Simulation summary

r²SCAN+rVV10 predicts that LiSb$_4$Te$_7$ in No. 164 has a volume of the conventional unit cell of 372.7 Å³ and a number of atoms in the cell of 12. MS2 predicts that HfIr in No. 123 has a cell volume V (Z = 1) of 33.78 Å³. r²SCAN+rVV10 predicts that K2CuBr2Cl2 in I4/mmm has a volume of the conventional unit cell (14 atoms) of 371.6 Å³ and a volume per atom of 26.54 Å³. SevenNet-l3i5 (machine-learned potential) predicts that BaSr$_2$MgGe$_2$O$_8$ in No. 164 has a unit cell volume (14 atoms) of 201.8 Å³ and a volume per atom of 14.41 Å³. r²SCAN+rVV10 predicts that Pt$_7$NiGeSi$_7$ in No. 6 has a volume of the conventional unit cell (16 atoms) of 236.9 Å³. DFT (r2SCAN) predicts that Ce4S5O3 in P-43m has a unit-cell volume of 238.1 Å³ and a number of formula units Z of 1. SevenNet-0 (machine-learned potential) gives LiTbSe$_2$ in No. 166 a unit cell volume (hexagonal axes, Z = 3) of 283.3 Å³. DFT (r2SCAN) gives Sr$_2$Zr$_3$O$_8$ in No. 12 a unit cell volume of 400.4 Å³, a number of atoms in the cell of 26 and a volume per atom of 15.40 Å³.